First-principles data

Y3Ni3Al8 (C2/m) | r2SCAN meta-GGA | d_NN(Ni–Al) 2.42 Å | d_NN(Y–Al) 2.94 Å
TiTaAlC (P63mc) | r2SCAN meta-GGA | magnitude of C_Q(Ta) 793 MHz | highest nuclear quadrupole resonance frequency of tantalum 170 MHz | electric field gradient V_zz at Al -4.14 ×10²¹ V/m² | η of the EFG at Al 0.00 | magnitude of C_Q(Al) 14.7 MHz | highest nuclear quadrupole resonance frequency of aluminum 4.40 MHz
SrBePaN3 (P21/m) | r2SCAN meta-GGA | average volume per atom 15 A^3/atom
Nb2VRu5 (Pbam) | r2SCAN meta-GGA | electric field gradient V_zz at Nb -1.82 ×10²¹ V/m² | η of the EFG at Nb 0.33 | magnitude of C_Q(Nb) 14.1 MHz | highest nuclear quadrupole resonance frequency of niobium 2.33 MHz | electric field gradient V_zz at V 3.32 ×10²¹ V/m² | η of the EFG at V 0.53
defect chalcopyrite zinc gallium telluride, Te-on-Zn antisite defect, in the growth environment that most promotes this defect | r²SCAN+rVV10 with HSE06 band edges | formation energy with the Fermi level at midgap 1.50 eV
15R-zinc monosulfide (R3m), negative charge carriers (e⁻) | HSE06 + SOC | S at carrier concentration 1e+20 cm⁻³ and T = 900 K -87 μV/K
IrGeP (Pmn21), p-type transport | r²SCAN + SOC (remark: The undoped crystal's own electrons and holes change the coefficient by 10 μV/K or more up to 10¹⁸ per cm³ at 300 K, up to 10¹⁹ at 600 K and up to 10²⁰ at 900 K, and the second set's often at heavier doping and lower temperature too. Those values hang on the gap, and on giving electrons and holes the same relaxation time. r2SCAN usually makes a gap too narrow. HSE06 gives these bands a gap of 0.45 eV) | maximum PF/τ at 300 K 27 ×10¹⁰ W/(m K² s) | maximum PF/τ at 600 K 82 ×10¹⁰ W/(m K² s) | maximum PF/τ at 900 K 130 ×10¹⁰ W/(m K² s)
Ti3Si (Cmcm), As incorporated on the Si sublattice, site fraction 1/8 | OFR2 (remark: doubtful: it includes the strain energy of another functional's geometry) | substitution energy -0.5 eV
teepleite (Na2[B(OH)4]Cl), 300 K | r2SCAN meta-GGA | κ_L 2.9 W/m·K | lattice contribution to thermal conductivity in the isotopically pure limit 3.0 W/m·K | lattice thermal conductivity at a crystallite size of 100 nm 2.6 W/m·K | thermal diffusivity α (lattice only) 1.3 mm²/s | C_V per unit volume 2.32 MJ/(m³ K)
Sc3Rh2, slab model of the (0001) surface, ca. 11 Å thick | r2SCAN meta-GGA | DOS within ~0.2 eV of E_F 0.792 states/eV per atom
Y4CrGa12 (Im-3m) | r2SCAN meta-GGA | largest local spin moment inside an integration sphere 3.19 Bohr magnetons
MgPd5Au2 (I4/mmm) | r2SCAN meta-GGA | DOS(E_F) 0.55 per eV per atom
ZnAl2Te2Se2 (P1) | r²SCAN+rVV10 | hull distance 17 meV atom⁻¹ | cohesive energy 3.55 eV per atom | density 4.67 g/cm^3 | spin-orbit-corrected formation energy per atom -0.741 eV per atom
Pu2O2S (P-3m1), neutral Pu vacancy, 30-atom cell, from the pure elements | DFT (PBEsol) (remark: doubtful) | formation energy 4.6 eV
CaFe2O4-type BaDy2S4, 300 K | r²SCAN+rVV10 | median free path ℓ of the phonons that carry heat 45 nm | median v_g of heat-carrying phonons 2.3 km s⁻¹ | median relaxation time τ of the heat carriers 18 ps
K2NaGaSb2 (Ibam) | r²SCAN+rVV10 | normalized first moment of the occupied Sb 5s projected density of states about the VBM -8.36 eV | occupation n_5p per Sb atom 4.2 | normalized first moment of the occupied Sb 5p projected density of states about the VBM -1.40 eV
Mg2GaO2(BO3) (Pbam) | r2SCAN meta-GGA | phonon cut-off frequency ν_max 1403 cm⁻¹ | highest Γ-point LO phonon wavenumber 1403 cm⁻¹ | average phonon frequency 486 cm⁻¹ | Debye temp. (from avg. phonon frequency) 933 K | largest phonon band gap 236 cm⁻¹ | E_ZPE 90.5 meV atom⁻¹
tetragonal spinel lithium zinc niobate, 300 K | r2SCAN meta-GGA | median free path ℓ of the phonons that carry heat 61 nm | median v_g of heat-carrying phonons 3.3 km s⁻¹ | median relaxation time τ of the heat carriers 17 ps
Pb2CoWO6 (lead cobalt tungstate) (C2/m) | r²SCAN+U | electric field gradient V_zz at W -6.46 ×10²¹ V/m² | η of the EFG at W 0.54
In (001) contact to SnS monolayer | r²SCAN+rVV10 | ideal work of separation (unrelaxed) 0.465 J/m² | interlayer spacing at the contact 3.09 Å | contact work function 4.04 eV | vacuum level with the sheet relative to that without it -0.105 eV
Ge2SiAs3(20-1) surface (C2/m), outermost layer As, subsurface As and As, from the bulk band edges | HSE06 hybrid DFT | surface electron affinity χ 3.9 eV
Sr5W3O14 (Cc) | r2SCAN meta-GGA | n_c 2.014 | n (E ∥ a) 2.023 | refractive index for polarisation parallel to the b-axis 2.037
Cd5ZnSe4Te2 (P3m1) | r2SCAN meta-GGA | effective mass of electrons 0.09 m₀
MgZn4SSe4 (R3m), biaxially strained by +1.5% in the (10-10) plane, cell otherwise fixed | vdW-DF2 | calculated E_g^dir 1.120 eV
Mg6SeS5 (P-62m) | DFT-LDA (remark: doubtful: it includes the strain energy of another functional's geometry) | heat of formation -1.5 eV per atom
La3CP (Cmcm) | PET-OMAD-S (machine-learned potential) | average volume per atom 23 A^3/atom
C12H14N8S2 (C2/c) | r²SCAN+rVV10 | average volume per atom 10 A^3/atom
CoNi2Rh (I4/mmm) | r2SCAN meta-GGA | L* value 86 | a* value 0.00 | b* coordinate in CIELAB colour space -1 | CIE 1976 a,b chroma 1
ScV3B8 (P6/mmm) | r2SCAN meta-GGA | unscreened free-electron (Drude) plasma energy 4.35 eV | minimum Drude plasma frequency over polarization directions 3.60 eV | energy of the lowest-lying plasmon 23.38 eV | negative of the ratio of the real to the imaginary part of the permittivity at 633 nm 0.01 | solar absorptance at zero transmittance 40 % | luminous transmittance T_lum for a 10 nm thin film 22 %
Ca2HfZrP4 (P2/m) | r2SCAN meta-GGA | average interband dielectric loss factor ε″ over the 800–2500 nm band 8.8
Sc8C3N (R-3m) | r2SCAN meta-GGA | electric field gradient V_zz at C 0.75 ×10²¹ V/m² | η of the EFG at C 0.24 | electric field gradient V_zz at N 0.88 ×10²¹ V/m² | η of the EFG at N 0.00 | magnitude of C_Q(N) 0.435 MHz | highest nuclear quadrupole resonance frequency of nitrogen 0.326 MHz
MgLu3O (Pm-3m), biaxially strained by +2% in the (111) plane | r2SCAN meta-GGA | unit-cell edge length a 4.736 Å | density 8.839 g/cm^3 | mean nearest-neighbour (NN) spacing 2.558 Å | shortest Lu–neighbor distance in the first coordination shell 2.368 Å | first-shell Lu bond distance (max.) 2.368 Å | out-of-plane strain normal to (111) -0.880 %